Calculated properties

BiAs2PS6 (space group Pm); DFT-LDA; mean electron effective mass: 0.28 electron masses
Rb2ZnSnTe4 (space group I-42m), -1.5% uniaxial strain along [001], other dimensions held; DFT-LDA; mean electron effective mass: 0.31 electron masses
CmOAt (space group P4/nmm); HSE; theoretical band gap: 3.49 eV
Ni₃Sn₄(100)/BaH₂(100) interface; r2SCAN+rVV10 (remark: this method failed a lab check: work of separation); work of separation: 1.81 J/m²
Sc5NCl8 (space group C2/m); r²SCAN; shear modulus: 26.9 GPa; Young's modulus: 65.2 GPa; Poisson ratio: 0.21; density: 3.00 g/cm³; hydrostatic bulk modulus: 35.3 GPa; universal anisotropy index: 0.69
Ba2La2NiTe2O12 (space group R-3); r2SCAN+U; net magnetic moment: 0.00 μB per atom
PaLiK₂S₄ (space group P2/m); r2SCAN+rVV10; band centre from the valence band top (filled shells, S 3p): -1.41 eV
α-quartz GeO2 (space group P3121), Y on Ge's site; r²SCAN (remark: Y_Ge can rearrange into a lower defect); transition level above valence band (0/-1): 0.97 eV
PtNi₄La₂Sb₃ (space group P4̄m2); r²SCAN; states at the Fermi level: 0.69 per eV per atom
UPaO₄ (space group I4₁/amd); r2SCAN+U shifted to the HSE06 gap; refractive index at 589 nm (across c): 0.34; refractive index at 589 nm (along c): 1.14
Al₂Ba₃N₄ (space group C2/c), at 600 K; r²SCAN; frequency below which heat is carried in 100 nm grains (50%): 90 cm-1; frequency below which heat is carried in 100 nm grains (90%): 453 cm-1
apatite-type La₃Ba₂Si₃O₁₂F; r²SCAN; mean electron effective mass: 37.00 electron masses
Cu6AgZn12 (space group R-3); r²SCAN; permittivity at 633 nm (ε1): -15; permittivity at 633 nm (ε2): 20
RbAgThTe3 (space group Cmcm); r2SCAN+rVV10; electron mass (along a): 0.47 m_e; electron mass (along b): 1.5 m_e; electron mass (along c): 2.3 m_e
ordered Cs₁.₅Rb₀.₅KBi (space group P3m1), at 300 K; r2SCAN+rVV10; lattice thermal conductivity within one 100 nm grain (a): 0.34 W/(m K); lattice thermal conductivity within one 100 nm grain (b): 0.34 W/(m K); lattice thermal conductivity within one 100 nm grain (c): 0.38 W/(m K)
SnPt₃La₄ (space group Pmm2); r²SCAN; states at the Fermi level: 0.60 per eV per atom
β-Si3N4 (space group P63/m), C on Si's site next to interstitial O; HSE (remark: C_Si–O_i can rearrange into a lower defect); metastable transition level above valence band (-1/-2): 2.19 eV; metastable transition level below conduction band (-1/-2): 3.58 eV; metastable transition level above valence band (-2/-3): 5.60 eV; metastable transition level below conduction band (-2/-3): 0.17 eV
K₈As₂Se (space group Immm); r2SCAN+rVV10; volume: 33.6 Å³ per atom
ScGaZnO4 (space group R3m); DFT-LDA; volume: 11.0 Å³ per atom
ordered Ga₀.₅Al₀.₅Sb (space group R3m), vanadium atom occupying a gallium lattice site; r2SCAN+rVV10 with HSE06 band edges; zero phonon line (hole capture at charge -1): 0.83 eV; relaxation energy (hole capture at charge -1): 0.11 eV; mean phonon energy (hole capture at charge -1): 19 meV; lower bound on the Huang Rhys factor (hole capture at charge -1): 6.0; classical barrier to nonradiative capture (hole capture at charge -1): 1.15 eV; emission peak if radiative (hole capture at charge -1): 0.72 eV
Ag2CuAl3 (space group Pm); EAM (force field) (remark: doubtful: it relaxed to a cell whose proportions differ from the given one's by over 8%); lowest optical phonon at the zone centre (negative if imaginary): 75.80 cm⁻¹
Lu₀.₉Ga₀.₁O₁.₅/GaN interface; r2SCAN with hybrid band edges (remark: a learned potential made the glass); hole barrier: 1.337 eV
CrAgO₃F (space group C2/m); r²SCAN; shear modulus: 4.2 GPa; Young's modulus: 11.4 GPa; Poisson ratio: 0.35; density: 4.27 g/cm³; hydrostatic bulk modulus: 8.2 GPa; universal anisotropy index: 11
HfSc₂C₂ (space group Immm); HSE (remark: without LO-TO splitting); highest zone-center phonon frequency: 646 cm⁻¹